First-principles data

ordered Cd0.5Mg0.5S0.5Se0.5 in Pmm2; PET-MAD-S 1.6 (machine-learned potential); cell volume V (4 atoms) 102.6 Å³
Ba2Ge2Te5 in Pna2_1; r²SCAN+rVV10; cell volume V 1236 Å³; number of formula units Z 4
InAl2Se3 in C2/m; PET-OMat-S+D3(BJ) (machine-learned potential); cell volume V 631.9 Å³; number of atoms in the cell 24
triclinic TlSbS2; r²SCANh; cell volume V 448.2 Å³; number of atoms in the cell 16
VSnS4 in Imma; MACE-MPA-0 (machine-learned potential); cell volume V 518.6 Å³; number of atoms in the cell 24
Cs3Tl2NpCl9 in P-3m1; r²SCAN+rVV10; cell volume V 568.8 Å³; number of atoms in the cell 15
In3P2As in P3m1; DFT-PBEsol; cell volume V (6 atoms) 157.5 Å³
Ni6SiC2F6 in P-31m; rev-vdW-DF2; cell volume V (15 atoms) 159.5 Å³
AgGaSeTe in Fmmm; PET-OMat-S (machine-learned potential); cell volume V (32 atoms) 797.7 Å³; volume per atom 24.93 Å³
Hf4IrRh3As4 in P-43m; DFT (LDA); cell volume V 214.6 Å³; number of formula units Z 1; volume per atom 17.88 Å³
Li2MoO3(TeO3) in P2_1/c; DFT (LDA); cell volume V (40 atoms) 454.8 Å³
Rh2CoRu5Ni4 in Cm; SevenNet-0 (machine-learned potential); cell volume V 307.8 Å³; number of atoms in the cell 24
ScAgNiSn in F-43m; WC; cell volume V 269.2 Å³; number of atoms in the cell 16
La4Po3Te in Pm-3m; DFT-PBEsol; cell volume V 275.3 Å³; number of atoms in the cell 8
Ga6BAs7 in R3m; DFT-PBEsol; cell volume V (hexagonal axes) 896.8 Å³; number of atoms in the cell 42
BaPd5 in P6/mmm; DFT-r2SCAN; cell volume V 116.0 Å³; number of formula units Z 1; volume per atom 19.33 Å³
Ti3Ru4Zn in P4/mmm; DFT-r2SCAN; cell volume V 113.1 Å³; number of atoms in the cell 8; volume per atom 14.14 Å³
Cs4Mn3V4O15 in C2/m; r²SCAN+U; cell volume V (52 atoms) 981.2 Å³; volume per atom 18.87 Å³
Pb3CGe2 in I-4m2; DFT (LDA); cell volume V (12 atoms) 320.4 Å³; volume per atom 26.70 Å³
MgAl2GeN4 in I-42m; DFT-PBEsol; cell volume V 177.7 Å³; number of atoms in the cell 16
RbCuF3 in I4/mcm; DFT-HSE06; cell volume V (Z = 4) 302.8 Å³
Hf2ZrC3 in P-3m1; DFT-r2SCAN; cell volume V 76.10 Å³; number of atoms in the cell 6
NiPt in P6_3/mmc; DFT-r2SCAN; cell volume V 53.08 Å³; number of formula units Z 2; volume per atom 13.27 Å³
V2(OH)2BrCl in P3m1; r²SCAN+U+rVV10; cell volume V (8 atoms) 109.7 Å³; volume per atom 13.71 Å³
Hf4TiBN4 in I4/m; DFT-PBEsol; cell volume V (Z = 2) 227.9 Å³; volume per atom 11.39 Å³
B2 ScAl in Pm-3m; PET-OMAD-S (machine-learned potential); cell volume V 37.40 Å³; number of formula units Z 1
GaAsO3 in P-1; r²SCAN+rVV10; cell volume V (Z = 2) 150.5 Å³; volume per atom 15.05 Å³
Cr2InGaO8 in Imm2; SevenNet-l3i5 (machine-learned potential); cell volume V 261.6 Å³; number of formula units Z 2
wurtzite CdSe in P63mc; BEEF-vdW; cell volume V 122.4 Å³; number of formula units Z 2
Ag2LiSbTe4 in I-42m; PET-OMAD-S+D3(BJ) (machine-learned potential); cell volume V (16 atoms) 486.9 Å³
ordered Mg0.5Zn0.5S0.25Te0.75 in Pmm2; DFT-r2SCAN; cell volume V 226.8 Å³; number of atoms in the cell 8
ScAg2Ga in Fm-3m; r²SCAN+rVV10; cell volume V (Z = 4) 276.8 Å³